Calculated properties

Ba2CoSbO6 in C2/c by r2SCAN+U -> cell volume V (40 atoms) 531.6 Å³
Cs2Sr(O2)2 in Fddd by r²SCAN -> unit-cell volume (Z = 8) 1279 Å³
Ni2MoS5 in P3m1 by r2SCAN+rVV10 -> cell volume 1048 Å³, number of formula units Z 8
Y2ScIrIn3Sn2 in Amm2 by r²SCAN -> conventional cell volume (18 atoms) 422.3 Å³, volume per atom 23.46 Å³
ZnCN2 in R-3m by PBEsol -> cell volume (hexagonal axes) 125.4 Å³, number of formula units Z 3, volume per atom 10.45 Å³
RbNa₂NbO₄ in P2₁/m by r²SCAN -> unit-cell volume (16 atoms) 272.6 Å³, volume per atom 17.04 Å³
Sn₂Cu in Fm3̄m by PBEsol -> conventional cell volume 261.4 Å³, number of formula units Z 4
NiPuBr₆ in C2/m by r2SCAN+U+rVV10 -> cell volume (Z = 2) 474.7 Å³
GaAl₆Sb₄As₃ in R3m by PET-OMAD-S (machine-learned potential) -> volume of the conventional unit cell (hexagonal axes, Z = 3) 1104 Å³, volume per atom 26.28 Å³
Sr₂H₃NO₆ in P6̄2m by r²SCAN -> unit cell volume (Z = 1) 134.0 Å³, volume per atom 11.17 Å³
Sn₂CGe in P4̄m2 by r²SCAN -> conventional cell volume 174.0 Å³, number of atoms in the cell 8
HfO2 in Pmn21 by r²SCAN -> unit-cell volume 66.54 Å³, number of atoms in the cell 6
AgCdInS₃ in Cm by r2SCAN+rVV10 -> unit cell volume (12 atoms) 294.5 Å³
alpha-MnS by r²SCAN -> cell volume V (8 atoms) 138.0 Å³
Ca₄ScGa₃O₁₀ in P2₁/c by HSE06 -> unit cell volume (Z = 2) 452.9 Å³, volume per atom 12.58 Å³
BaLaAu₄ in Cmmm by PET-OMat-S (machine-learned potential) -> unit-cell volume 326.6 Å³, number of formula units Z 2